## Sc<sub>6</sub>Ge<sub>2</sub>SeS<sub>3</sub> [C2/m, no. 12]
r²SCAN results
bulk elastic modulus: 90 GPa

## RhGeO<sub>4</sub> [I4<sub>1</sub>md, no. 109]
r²SCAN results
ρλ along the worst axis: 177 ×10⁻¹⁶ Ω m²
transport spin polarisation: -99 %

## anti-CdCl2-type Cs<sub>2</sub>O
GW (G₀W₀@PBE) results
computed VBM–CBM gap: 1.66 eV
observed: band gap = 2.0 eV (n-type)

## B in place of Ge or Si at the interface of Ti5Si3(0001) on Si0.5Ge0.5(111), 1.88×10¹⁴ per cm²
HSE06 results
remark: another sort of site lies lower; an idealized interface; the same calculation in r2SCAN failed its lab check
Schottky barrier height for electrons: 0.56 eV
p-type Schottky barrier height: 0.36 eV